Q: What does r2SCAN give for Lu2TiO5 (space group Pnma)?
A: The elastic constant (C44) is 112 GPa, the elastic constant (C55) is 59.4 GPa and the elastic constant (C66) is 71.0 GPa.

Q: What does r2SCAN give for CaAg$_4$P$_2$ (space group Cmmm, #65)?
A: The elastic constant (C11) is 130 GPa, the elastic constant (C12) is 70.8 GPa, the elastic constant (C13) is 62.5 GPa, the elastic constant (C22) is 122 GPa, the elastic constant (C23) is 66.8 GPa and the elastic constant (C33) is 127 GPa.

Task: estimate the r2SCAN result for Ba$_3$SrMo$_4$O$_{16}$ (space group P1, #1).
Answer: elastic constant (C24) -4.4 GPa, elastic constant (C25) -1.8 GPa, elastic constant (C26) 0.8 GPa, elastic constant (C34) -0.1 GPa, elastic constant (C35) -9.1 GPa and elastic constant (C36) 4.1 GPa

Task: estimate the r2SCAN result for Ca$_2$Cu$_3$AgGe$_4$ (space group P$\bar{4}$m2, #115).
Answer: elastic constant (C11) 118 GPa, elastic constant (C12) 51.5 GPa, elastic constant (C13) 72.0 GPa, elastic constant (C33) 131 GPa, elastic constant (C44) 28.3 GPa and elastic constant (C66) 33.0 GPa

Q: What does r2SCAN+rVV10 give for C20H14F4O4 (space group P-1)?
A: The elastic constant (C45) is 0.3 GPa, the elastic constant (C46) is -1.6 GPa and the elastic constant (C56) is -0.3 GPa.

Q: What does r2SCAN+U give for Sr$_2$BiFeO$_6$ (space group P2$_1$/c, #14)?
A: The elastic constant (C11) is 240 GPa, the elastic constant (C12) is 98.9 GPa, the elastic constant (C13) is 110 GPa, the elastic constant (C22) is 232 GPa, the elastic constant (C23) is 92.5 GPa and the elastic constant (C33) is 240 GPa.

Q: What does r2SCAN+rVV10 give for BiGaTe (space group Pm, #6)?
A: The elastic constant (C46) is -3.2 GPa.

Q: What does r2SCAN give for BaPd$_2$Sn$_5$ (space group Immm, #71) (remark: elastically unstable)?
A: The elastic constant (C11) is 78.7 GPa, the elastic constant (C12) is 52.3 GPa, the elastic constant (C13) is 41.9 GPa, the elastic constant (C22) is 94.9 GPa, the elastic constant (C23) is 51.6 GPa and the elastic constant (C33) is 54.5 GPa.